First-principles data

## tetragonal MnAu2 (space group #139)
r2SCAN + spin-orbit coupling results
magnetic anisotropy constant: -3.27 MJ/m³
magnetic anisotropy energy: -1.0 meV per magnetic atom
spin magnetisation: 0.98 T
measured: saturation moment per atom = 1.16 μB (tetragonal, in a saturating field, field-induced ferromagnetic state, extrapolated to infinite field and 0 K, magnetization)